Computed values

## In4Sn3O12 (P1, no. 1), substitutional Zr impurity at the In site, crystallographic site 1a located at 0, 0, 0
r²SCAN with HSE06 band edges results
remark: further charges may be stable; Its formation energy is below zero at every Fermi level, so either the crystal takes up this defect in bulk, or a competing phase that would limit it isn't listed
(0/+) defect level above the top of the valence band: 2.74 eV
(0/+) defect level below the bottom of the conduction band: 0.01 eV

## GaAl3N4 (Pm), Si on Ga's site
DFT-HSE06 results
(0/+) defect level above the top of the valence band: 4.88 eV
(0/+) defect level below the bottom of the conduction band: 0.05 eV

## Ca3N2 (R-3c, no. 167), substitutional S impurity at the N site
DFT-HSE06 results
remark: further charges may be stable
(0/+) defect level above the top of the valence band: 1.70 eV
(0/+) defect level below the bottom of the conduction band: 0.02 eV

## ordered Ba0.25Sr0.75F2 (Pm-3m, no. 221), antisite Sr on the Ba sublattice
DD-RSH-CAM results
(0/+) defect level above the top of the valence band: 2.94 eV
(0/+) defect level below the bottom of the conduction band: 9.54 eV

## 4H-SiC, substitutional Cu impurity at the C site, crystallographic site 2a located at 0, 0, 0.19
r²SCAN with HSE06 band edges results
remark: further charges may be stable
(-/0) defect level above the top of the valence band: 2.69 eV
(-/0) defect level below the bottom of the conduction band: 0.45 eV
(2-/-) defect level above the top of the valence band: 3.09 eV
(2-/-) defect level below the bottom of the conduction band: 0.05 eV

## Sb2S3 (C2/m, no. 12), vacancy on the S sublattice, 4i Wyckoff site with reduced coordinates (0.43, 0, 0.15)
r²SCAN+rVV10 with HSE06 band edges results
remark: further charges may be stable
(+/2+) defect level above the top of the valence band: 1.16 eV
(+/2+) defect level below the bottom of the conduction band: 0.61 eV
(0/+) defect level above the top of the valence band: 1.17 eV
(0/+) defect level below the bottom of the conduction band: 0.60 eV
(2-/0) defect level above the top of the valence band: 1.23 eV
(2-/0) defect level below the bottom of the conduction band: 0.54 eV

## Ag2GeTeS2 (Imm2, no. 44), substitutional N impurity at the S site
r²SCAN+rVV10 with HSE06 band edges results
(-/0) defect level above the top of the valence band: 0.41 eV
(-/0) defect level below the bottom of the conduction band: 0.57 eV

## alpha-quartz SiO2 (P3221), Mg on Si's site next to interstitial K
DFT-r2SCAN results
(-/0) defect level above the top of the valence band: 1.57 eV